## rhombohedral Cd2TiNbO6 [R-3, No. 148], gap: HSE06, wavelength: 589, thickness: 500
r2SCAN with independent particles and HSE06's gap, at 589 nm results
sub-direct-gap refractive index n(589 nm): 2.32
birefringence Δn at 589 nm for a photon energy below the direct gap: 0.070